Calculated properties

Within r2SCAN, Y2Co3P4 (space group P-4m2) is found to have an E_above_hull of 52 meV per atom, an E_coh of 5.05 eV per atom, a total density of states (TDOS) at EF of 0.37 per eV per atom, an unrenormalised electronic heat capacity coefficient of 7.92 mJ/(mol K²) and a D_calc of 5.94 g/cm³.

Within PBEsol+DMFT, calcium iron iridium germanide (CaFeIrGe2) (space group I-4m2, #119) is found to have an electronic specific heat coefficient Cel/T of 26.115 mJ/(mol K²).

Within r2SCAN, magnesium zirconium titanium sulfide (MgZrTi3S8) (space group R-3m, #166) is found to have an E_above_hull of 23 meV per atom, an E_coh of 5.10 eV per atom, a total density of states (TDOS) at EF of 0.35 per eV per atom, an unrenormalised electronic heat capacity coefficient of 10.8 mJ/(mol K²) and a D_calc of 3.25 g/cm³.

ScV3N4 (space group Cmmm) was studied in PBEsol+DMFT, where its electronic specific heat coefficient Cel/T equals 19.976 mJ/(mol K²).

Within r2SCAN, copper gold aluminum selenide (Cu2AuAlSe4) (space group I-42m, #121) is found to have an E_above_hull of 79 meV per atom, an E_coh of 3.50 eV per atom, a total density of states (TDOS) at EF of 0.76 per eV per atom, an unrenormalised electronic heat capacity coefficient of 14.40 mJ/(mol K²), a D_calc of 6.24 g/cm³ and a spin-orbit-corrected formation energy per atom of -0.382 eV per atom.

Within PBEsol+DMFT, the (001) surface plane of titanium nickel phosphide (TiNiP) (space group Pnma, #62) (6.9 Å film) is found to have an electronic specific heat coefficient Cel/T of 14.769 mJ/(mol K²).

Within r2SCAN, lanthanum yttrium oxide (La3YO6) (space group Ia-3, #206) is found to have a volume V at room temperature of 17.68 Å³ per atom, a density ρ at room temperature of 5.65 g/cm³, a static-lattice bulk modulus of 123 GPa, a bulk modulus K at T = 0 K of 120 GPa, a bulk modulus K at room temperature of 118 GPa and a Cp(300 K) of 216 J/(mol K).

magnesium palladium arsenide (Mg2Pd5As) (space group Pbam, #55) was studied in r2SCAN, where its E_above_hull equals 0.0 meV per atom, its E_coh equals 3.96 eV per atom, its total density of states (TDOS) at EF equals 0.38 per eV per atom, its unrenormalised electronic heat capacity coefficient equals 7.20 mJ/(mol K²) and its D_calc equals 8.99 g/cm³.

yttrium telluride (Y2Te) (space group Pnma, #62) was studied in r2SCAN+rVV10, where its E_above_hull equals 48 meV per atom, its E_coh equals 4.75 eV per atom, its total density of states (TDOS) at EF equals 0.70 per eV per atom, its unrenormalised electronic heat capacity coefficient equals 4.95 mJ/(mol K²), its D_calc equals 5.89 g/cm³ and its spin-orbit-corrected formation energy per atom equals -1.018 eV per atom.

Within PBEsol+DMFT, vanadium monoxide(100) surface (VO) (space group P4/nmm, #129) (4.2 Å film) is found to have an electronic specific heat coefficient Cel/T of 10.142 mJ/(mol K²).

ThPb3 (space group Pm-3m) was studied in r2SCAN, where its 50 K vibrational entropy equals 60.0 J/(mol K), its 100 K vibrational entropy equals 118.8 J/(mol K), its 200 K vibrational entropy equals 184.8 J/(mol K), its 298 K vibrational entropy equals 224.4 J/(mol K), its 600 K vibrational entropy equals 293.6 J/(mol K) and its 1000 K vibrational entropy equals 344.4 J/(mol K).

Within r2SCAN, LiSiB6 (space group Cmce, #64) is found to have a 50 K vibrational entropy of 0.8 J/(mol K), a 100 K vibrational entropy of 7.2 J/(mol K), a 200 K vibrational entropy of 32.8 J/(mol K), a 298 K vibrational entropy of 65.6 J/(mol K), a 600 K vibrational entropy of 162.4 J/(mol K) and a 1000 K vibrational entropy of 252.0 J/(mol K).

Within r2SCAN+rVV10, scandium zirconium antimonide (ScZrSb2) (space group R-3m, #166) is found to have an E_above_hull of 52 meV per atom, an E_coh of 4.88 eV per atom, a total density of states (TDOS) at EF of 0.55 per eV per atom, an unrenormalised electronic heat capacity coefficient of 5.20 mJ/(mol K²), a D_calc of 6.35 g/cm³ and a spin-orbit-corrected formation energy per atom of -0.932 eV per atom.

Within r2SCAN, Y2Sc (space group P-62m) is found to have an E_above_hull of 43 meV per atom, an E_coh of 4.05 eV per atom, a total density of states (TDOS) at EF of 0.80 per eV per atom, an unrenormalised electronic heat capacity coefficient of 5.67 mJ/(mol K²) and a D_calc of 4.02 g/cm³.

Ca2Pt4CuGa3 (space group P-4m2) was studied in r2SCAN, where its E_above_hull equals 15 meV per atom, its E_coh equals 4.80 eV per atom, its total density of states (TDOS) at EF equals 0.35 per eV per atom, its unrenormalised electronic heat capacity coefficient equals 8.4 mJ/(mol K²), its D_calc equals 10.33 g/cm³ and its spin-orbit-corrected formation energy per atom equals -0.840 eV per atom.

Within PBEsol+DMFT, VZr2S3Se3 (space group P3m1, #156) is found to have an electronic specific heat coefficient Cel/T of 66.942 mJ/(mol K²).

Within r2SCAN+rVV10, La6SbP3S2 (space group C2/m, #12) is found to have an E_above_hull of 36 meV per atom, an E_coh of 5.74 eV per atom, a total density of states (TDOS) at EF of 0.32 per eV per atom, an unrenormalised electronic heat capacity coefficient of 9.1 mJ/(mol K²), a D_calc of 5.49 g/cm³ and a spin-orbit-corrected formation energy per atom of -1.999 eV per atom.

Within r2SCAN+rVV10, Ba6As2PS (space group P21/c, #14) is found to have an E_above_hull of 90 meV per atom, an E_coh of 4.03 eV per atom, a total density of states (TDOS) at EF of 0.33 per eV per atom, an unrenormalised electronic heat capacity coefficient of 7.7 mJ/(mol K²) and a D_calc of 4.48 g/cm³.

Within PET-OMAD-S (machine-learned potential), indium gallium phosphide (InGa2P3) (space group Imm2, #44) is found to have a softest optical mode frequency at q = 0 (negative if unstable) of 70.74 cm-1, an average linear CTE at room temperature of 5.137 ppm/K, a thermodynamic Grüneisen parameter γth at room temperature of 0.666, a molar heat capacity at constant pressure and 300 K of 133.80 J/(mol K) and an entropy S at T = 298.15 K of 175.74 J/(mol K).

Ag4Zn2Al3 (space group C2/m) was studied in r2SCAN, where its E_above_hull equals 38 meV per atom, its E_coh equals 2.81 eV per atom, its total density of states (TDOS) at EF equals 0.25 per eV per atom, its unrenormalised electronic heat capacity coefficient equals 5.22 mJ/(mol K²) and its D_calc equals 7.30 g/cm³.

Within PBEsol+DMFT, V3MoSe2Te6 (space group P3m1, #156) (on the lattice of W3MoSe2Te6) is found to have an electronic specific heat coefficient Cel/T of 56.02 mJ/(mol K²).

Ba3FeIr2O9 (space group P63/mmc) was studied in r2SCAN, where its E_above_hull equals 0.0 meV per atom, its E_coh equals 5.37 eV per atom, its total density of states (TDOS) at EF equals 0.24 per eV per atom, its unrenormalised electronic heat capacity coefficient equals 8.5 mJ/(mol K²), its D_calc equals 8.14 g/cm³ and its spin-orbit-corrected formation energy per atom equals -2.014 eV per atom.

Within r2SCAN, Gd3Bi5O12 (space group I-43m) is found to have an isochoric heat capacity CV at T = 50 K of 114 J/(mol K), an isochoric heat capacity CV at T = 100 K of 224 J/(mol K), an isochoric heat capacity CV at T = 200 K of 354 J/(mol K), an isochoric heat capacity CV at T = 298 K of 416 J/(mol K), an isochoric heat capacity CV at T = 600 K of 474 J/(mol K) and an isochoric heat capacity CV at T = 1000 K of 490 J/(mol K).

V8Ga2C3N3 (space group P-3m1) was studied in r2SCAN, where its E_above_hull equals 59 meV per atom, its E_coh equals 5.84 eV per atom, its total density of states (TDOS) at EF equals 0.47 per eV per atom, its unrenormalised electronic heat capacity coefficient equals 17.9 mJ/(mol K²) and its D_calc equals 6.26 g/cm³.